Computed values

Calculations on Co4Ir3 (space group No. 71) with r2SCAN yield a mean net atomic charge of Co from Bader analysis of 0.41 e and a mean net atomic charge of Ir from Bader analysis of -0.54 e.

Calculations on rhombohedral LaAlO3(01-12) covered by InPO4(011) with r2SCAN+rVV10 yield a minimum interfacial distance of 2.03 Å.

With r2SCAN+rVV10, we obtain for Ba2CaLaSe4 (space group No. 10) a reflectivity at 450 nm of 16 %, a reflectivity at 550 nm of 11 %, a reflectivity at 633 nm of 8 % and a reflectivity at 650 nm of 7 %.

With r2SCAN+rVV10, we obtain for K4La3ScS8 (space group No. 166) a volume per atom of 27.2 Å3/atom.

Calculations on Rb2NbF7 (space group No. 15) with HSE06 yield a calculated direct gap E_g^dir of 6.87 eV and a calculated E_gap with SO coupling of 6.85 eV.

Calculations on ZnMnAsO6 (space group No. 163) (absolute temperature 300 K) with r2SCAN+U yield a size of cubic forces relative to harmonic forces in per cent for classical thermal motion of 16, a four-phonon share of heat-carrying phonon scattering in per cent of 9 and a coherence contribution to lattice thermal conductivity in percent of 7.

With r2SCAN, we obtain for Ni4CoPdSe8 (space group No. 216) a volume per atom of 18.4 Å3/atom.

With HSE06 + spin-orbit coupling, we obtain for hole carriers in Y2Ti2O5Se2 (space group No. 139) a thermopower S with 1e+18 carriers/cm³ at 900 K of 584 uV/K, a thermopower S with 1e+19 carriers/cm³ at 900 K of 428 uV/K, a thermopower S with 1e+20 carriers/cm³ at 900 K of 242 uV/K and a thermopower S with 1e+21 carriers/cm³ at 900 K of 134 uV/K.

With r2SCAN, we obtain for SrFeOS (space group No. 11) a shortest Fe–O distance of 2.01 Å, a shortest Fe–S distance of 2.41 Å and a shortest Sr–O distance of 2.69 Å.

Calculations on Fe5Al4 (space group No. 139) with r2SCAN yield an electronic density of states at the Fermi level N(E_F) of 0.49 per eV per atom.

Calculations on Ce3Re2N6 (space group I4/mmm) with HSE06 yield a largest unsigned sphere-projected magnetic moment among cerium sites of 0.90 μB.

With r2SCAN, we obtain for ordered InAs0.5Sb0.5 (space group No. 26) a lattice constant a of 4.466 Å, a unit cell dimension b of 7.737 Å, a c-axis lattice parameter of 7.351 Å, a theoretical density of 5.574 g/cm³, an average nearest-neighbor distance ⟨d_NN⟩ of 2.697 Å and an average distance from As to its 4 nearest neighbors of 2.667 Å.